First-principles data

| formula | space group | case | theory | remark | result | expt. |
|---|---|---|---|---|---|---|
| LaPtAgAl5 | Imm2 | - | r²SCAN | - | Vzz(La) 12.3 ×10²¹ V/m²; lanthanum electric field gradient (EFG) asymmetry parameter 0.18; modulus of the lanthanum nuclear quadrupole coupling e²Qq/h 61.2 MHz; highest nuclear quadrupole resonance frequency of lanthanum 13.1 MHz; Vzz(Ag) -1.55 ×10²¹ V/m² | - |
| CsCaNpCl6 | No. 163 | - | r2SCAN+rVV10 | - | dNN(Ca–Cl) 2.73 Å; dNN(Np–Cl) 2.75 Å; dNN(Cs–Cl) 3.43 Å | - |
| Li2NiSi3 | No. 194 | - | r²SCAN | - | average QTAIM atomic volume of Li 3.4 Å^3; average QTAIM atomic volume of Ni 15.7 Å^3; average QTAIM atomic volume of Si 19.0 Å^3 | - |
| La6Al2SiS14 | No. 143 | holes | HSE06 + SOC | - | Seebeck coefficient at room temperature and a carrier concentration of 1e+18 cm⁻³ 496 μV/K; Seebeck coefficient at room temperature and a carrier concentration of 1e+19 cm⁻³ 302 μV/K; Seebeck coefficient at room temperature and a carrier concentration of 1e+20 cm⁻³ 137 μV/K; Seebeck coefficient at room temperature and a carrier concentration of 1e+21 cm⁻³ 33 μV/K | - |
| Co5Pd | No. 12 | - | r²SCAN | - | average QTAIM atomic volume of Co 11.0 Å^3; average QTAIM atomic volume of Pd 14.8 Å^3 | - |
| AuGe2 | No. 15 | - | r²SCAN | - | closest Ge–Ge contact distance 2.46 Å; dNN(Au–Ge) 2.50 Å | - |
| Lu2ScAgO6 | No. 2 | - | SevenNet-0 (machine-learned potential) | - | Voigt–Reuss–Hill shear modulus 62.88 GPa; VRH Young's modulus 163.4 GPa; ν_VRH 0.300; longitudinal sound speed in the polycrystalline material 5.264 km s⁻¹; aggregate shear-wave velocity VS 2.816 km s⁻¹; Debye temperature ΘD from the average sound velocity 403.1 K | - |
| La2GaBi | No. 63 | - | r2SCAN+rVV10 | - | occupied Ga 4p band centre relative to EF -1.23 eV; per-atom electron population of the occupied Bi(6s) states 1.6; occupied Bi 6s band centre relative to EF -10.55 eV; per-atom electron population of the occupied Bi(6p) states 3.7; occupied Bi 6p band centre relative to EF -2.06 eV | - |
| Ca2NpO5 | No. 15 | - | r²SCAN | - | net magnetization 0.097 T | - |
| Rb3U4O12 | No. 229 | (100) slab | r²SCAN | - | surface ionization potential 2.90 eV | - |
| YScSb | No. 129 | - | mBEEF | - | density of states within about 0.2 eV of the Fermi energy 0.809 states/eV per atom | - |
| Ca2Ga3Si | Pmm2 | - | r²SCAN | metallic, and in good metals electrons carry most of the heat | bulk modulus divided by modulus of rigidity 1.25; compressional wave velocity 5.51 km s⁻¹; vt 3.43 km s⁻¹; vm 3.78 km s⁻¹; Debye temperature θD 400 K; κL,min 0.87 W m⁻¹ K⁻¹ | - |
| MgPdAu6 | No. 69 | - | r²SCAN | - | modulus of the palladium nuclear quadrupole coupling e²Qq/h 78.9 MHz; highest nuclear quadrupole resonance frequency of palladium 23.0 MHz | - |
| CuPt-ordered In0.5Al0.5P | - | -1% biaxial strain in the (0001) plane | PET-OMat-S+D3(BJ) (machine-learned potential) | - | lowest q = 0 optical phonon frequency ν_opt (minus sign if imaginary) 66.05 cm-1; mean κ_lat (T = 300 K) 32.99 W m⁻¹ K⁻¹; phonon thermal conductivity perpendicular to the c-axis at room temperature 36.06 W m⁻¹ K⁻¹; c-axis lattice thermal conductivity at room temperature 26.87 W m⁻¹ K⁻¹; κl,avg (300 K, no isotope scattering) 33.09 W m⁻¹ K⁻¹ | - |
| MgZrNi4 | No. 216 | - | r²SCAN | - | atomic volume 13.1 Å³/atom | - |
| B4C | No. 8 | - | r2SCAN+D4 | - | isotropic shear modulus 216 GPa; polycrystalline elastic modulus E 502 GPa; isotropic Poisson ratio ν 0.161 | B4C (B4C type, R-3m): Poisson's ratio = 0.207; B4C (R-3m): shear modulus = 199 GPa (ceramic), Young's modulus = 450 GPa (technical ceramic) |
| ZrMoBN | No. 63 | - | r²SCAN | - | crystallographic density Dx 7.86 g/cc; energy above the convex hull of competing phases -30 meV/atom; atomisation energy per atom 6.84 eV per atom; DOS at EF 0.20 per eV per atom | - |
| InGa2Te3 | No. 12 | Sb substituting for Te, site 4i at 0.16 0 0.69 | r2SCAN+rVV10 with HSE06 band edges | - | ε(0/-) − Ev 0.15 eV; Ec − ε(0/-) 1.46 eV | - |
| Mg2PdSn2 | No. 141 | - | PET-OMAD-S (machine-learned potential) | without LO-TO splitting | ω_max(Γ) 259 cm-1 | - |
| Zn2Ta2O7 | C2/m | holes | HSE06 + SOC | - | Seebeck coefficient at 600 K and a carrier concentration of 1e+18 cm⁻³ 792 μV/K; Seebeck coefficient at 600 K and a carrier concentration of 1e+19 cm⁻³ 594 μV/K; Seebeck coefficient at 600 K and a carrier concentration of 1e+20 cm⁻³ 396 μV/K; Seebeck coefficient at 600 K and a carrier concentration of 1e+21 cm⁻³ 202 μV/K | - |
| MoMnRhSi | No. 216 | - | r²SCAN | - | magnetic moment on the molybdenum atom -0.90 μ_B; magnetic moment on the manganese atom 3.11 μ_B; magnetic moment on the rhodium atom 0.10 μ_B | - |
| La2Au5Ge3 | No. 72 | (101) slab | r²SCAN | - | work function Φ 4.02 eV | - |
| TiPt6Zn5 | No. 12 | - | r²SCAN | - | elastic stiffness constant C44 77.6 GPa; elastic stiffness constant C55 70.8 GPa; elastic stiffness constant C66 59.8 GPa; elastic stiffness constant C15 -10.0 GPa; elastic stiffness constant C25 23.0 GPa; elastic stiffness constant C35 -22.2 GPa | - |
| Sc3Ge4 | No. 63 | - | r²SCAN | - | calculated VBM–CBM gap 0.00 eV | - |